DFT results

Q: What does r2SCAN+U give for Ba3U2PuO9 (space group Cm)?
A: The electron density of states mass is 1.1 m_e, the effective density of conduction states at 300 K is 3.1e+19 per cm³, the distance to the next conduction band of its spin is 0.07 eV, the distance to the conduction bottom of the other spin is 0.51 eV, the hole density of states mass is 22 m_e and the effective density of valence states at 300 K is 2.5e+21 per cm³.

Q: What does r2SCAN+U+rVV10 give for Cs2CaFeI6 (space group C2/m)?
A: The electron density of states mass is 12 m_e, the effective density of conduction states at 300 K is 9.9e+20 per cm³, the distance to the next conduction band of its spin is 0.11 eV, the hole mass is 1.5 m_e, the hole density of states mass is 3.5 m_e and the effective density of valence states at 300 K is 1.6e+20 per cm³.

Task: estimate the r2SCAN+rVV10 result for NaBi2US6 (space group R3).
Answer: electron density of states mass 7.6 m_e, effective density of conduction states at 300 K 5.2e+20 per cm³, distance to the next conduction band of its spin 0.01 eV, distance to the conduction bottom of the other spin 0.36 eV, hole density of states mass 16 m_e and effective density of valence states at 300 K 1.6e+21 per cm³

Task: estimate the DFT (r2SCAN) result for RhSbO$_{4}$ (space group Imma, #74).
Answer: electron density of states mass 0.84 m_e, effective density of conduction states at 300 K 1.9e+19 per cm³, distance to the next conduction band 0.59 eV, hole mass 4.4 m_e, hole density of states mass 15 m_e and effective density of valence states at 300 K 1.5e+21 per cm³

Task: estimate the r2SCAN+rVV10 result for C$_{10}$H$_{15}$NO$_{3}$ (space group P2$_{1}$, #4).
Answer: electron density of states mass 4.2 m_e, effective density of conduction states at 300 K 2.2e+20 per cm³, distance to the next conduction band 0.00 eV, hole mass 10 m_e, hole density of states mass 6.7 m_e and effective density of valence states at 300 K 4.3e+20 per cm³

Task: estimate the DFT (r2SCAN) result for PbCdF4 (space group P4/mmm).
Answer: electron density of states mass 0.49 m_e, effective density of conduction states at 300 K 8.6e+18 per cm³, distance to the next conduction band 3.53 eV, hole mass 2.6 m_e, hole density of states mass 4.4 m_e and effective density of valence states at 300 K 2.3e+20 per cm³

Task: estimate the r2SCAN+rVV10 result for C$_{5}$H$_{9}$FN$_{2}$O$_{3}$ (space group P2$_{1}$2$_{1}$2$_{1}$, #19).
Answer: electron density of states mass 2.6 m_e, effective density of conduction states at 300 K 1.1e+20 per cm³, distance to the next conduction band 0.00 eV, hole mass 8.2 m_e, hole density of states mass 9.2 m_e and effective density of valence states at 300 K 7e+20 per cm³

Q: What does r2SCAN+rVV10 give for Zn$_{2}$SiTe$_{4}$ (space group I$\bar{4}$2m, #121)?
A: The electron density of states mass is 0.57 m_e, the effective density of conduction states at 300 K is 1.1e+19 per cm³, the distance to the next conduction band is 0.65 eV, the hole mass is 0.67 m_e, the hole density of states mass is 3.8 m_e and the effective density of valence states at 300 K is 1.9e+20 per cm³.